| Crystal | Space group | Functional | Result |
|---|---|---|---|
| C8H8CaO8 | P-1 | r2SCAN+rVV10 | mean atoms-in-molecules (AIM) charge on Ca 1.67 e; mean atoms-in-molecules (AIM) charge on H 0.50 e; mean atoms-in-molecules (AIM) charge on C 0.56 e; mean atoms-in-molecules (AIM) charge on O -1.27 e |
| Na3MnSc3Se8 | R-3m | r2SCAN | mean atoms-in-molecules (AIM) charge on Na 0.86 e; mean atoms-in-molecules (AIM) charge on Mn 1.21 e; mean atoms-in-molecules (AIM) charge on Sc 1.81 e; mean atoms-in-molecules (AIM) charge on Se -1.15 e |
| hexagonal NaMo3Se3 | P6_3/m, hexagonal | r2SCAN | mean atoms-in-molecules (AIM) charge on Na 0.89 e; mean atoms-in-molecules (AIM) charge on Mo 0.64 e; mean atoms-in-molecules (AIM) charge on Se -0.93 e |
| trigonal AgV2S4 | P3m1, trigonal | r2SCAN+rVV10 | mean atoms-in-molecules (AIM) charge on Ag 0.39 e; mean atoms-in-molecules (AIM) charge on V 1.47 e; mean atoms-in-molecules (AIM) charge on S -0.83 e |
| orthorhombic La4FeSn | Immm, orthorhombic | r2SCAN | mean atoms-in-molecules (AIM) charge on La 0.81 e; mean atoms-in-molecules (AIM) charge on Fe -1.33 e; mean atoms-in-molecules (AIM) charge on Sn -1.90 e |
| VP5O15 | Pc | r2SCAN+rVV10 | mean atoms-in-molecules (AIM) charge on V 2.34 e; mean atoms-in-molecules (AIM) charge on P 3.87 e; mean atoms-in-molecules (AIM) charge on O -1.45 e |
| tetragonal YbNi2Ge2 | I4/mmm, tetragonal | r2SCAN | mean atoms-in-molecules (AIM) charge on Yb 1.48 e; mean atoms-in-molecules (AIM) charge on Ni -0.31 e; mean atoms-in-molecules (AIM) charge on Ge -0.43 e |
| CsSrUBr6 | P-31c | r2SCAN+U | mean atoms-in-molecules (AIM) charge on Cs 0.89 e; mean atoms-in-molecules (AIM) charge on Sr 1.60 e; mean atoms-in-molecules (AIM) charge on U 2.03 e; mean atoms-in-molecules (AIM) charge on Br -0.75 e |
| Cr2CoIr9 | P4/mmm | r2SCAN | mean atoms-in-molecules (AIM) charge on Cr 1.15 e; mean atoms-in-molecules (AIM) charge on Co 0.60 e; mean atoms-in-molecules (AIM) charge on Ir -0.32 e |
| orthorhombic Ba2CaBi2 | Ibam, orthorhombic | r2SCAN+rVV10 | mean atoms-in-molecules (AIM) charge on Ba 1.29 e; mean atoms-in-molecules (AIM) charge on Ca 1.31 e; mean atoms-in-molecules (AIM) charge on Bi -1.95 e |
| tetragonal Sc3Ni2Ag | P4/mmm, tetragonal | r2SCAN | mean atoms-in-molecules (AIM) charge on Sc 1.49 e; mean atoms-in-molecules (AIM) charge on Ni -1.61 e; mean atoms-in-molecules (AIM) charge on Ag -1.25 e |
| LaTa2Ir2 | I4/mmm | r2SCAN | mean atoms-in-molecules (AIM) charge on La 1.52 e; mean atoms-in-molecules (AIM) charge on Ta 1.22 e; mean atoms-in-molecules (AIM) charge on Ir -1.98 e |
| monoclinic C5H7FO4 | P2_1/c, monoclinic | r2SCAN+rVV10 | mean atoms-in-molecules (AIM) charge on C 0.95 e; mean atoms-in-molecules (AIM) charge on H 0.09 e; mean atoms-in-molecules (AIM) charge on O -1.19 e; mean atoms-in-molecules (AIM) charge on F -0.67 e |
| monoclinic Nb3WSe8 | Cm, monoclinic | r2SCAN+rVV10 | mean atoms-in-molecules (AIM) charge on Nb 1.53 e; mean atoms-in-molecules (AIM) charge on W 1.14 e; mean atoms-in-molecules (AIM) charge on Se -0.72 e |
| C20H32Cl2CuN4O12 | P-1 | r2SCAN+rVV10 | mean atoms-in-molecules (AIM) charge on N -0.72 e; mean atoms-in-molecules (AIM) charge on H 0.38 e; mean atoms-in-molecules (AIM) charge on Cu 1.33 e; mean atoms-in-molecules (AIM) charge on C 0.17 e; mean atoms-in-molecules (AIM) charge on O -1.05 e; mean atoms-in-molecules (AIM) charge on Cl -0.76 e |
| tetragonal Fe4Ni15As | P4/mmm, tetragonal | r2SCAN | mean atoms-in-molecules (AIM) charge on Fe 0.53 e; mean atoms-in-molecules (AIM) charge on Ni -0.13 e; mean atoms-in-molecules (AIM) charge on As -0.24 e |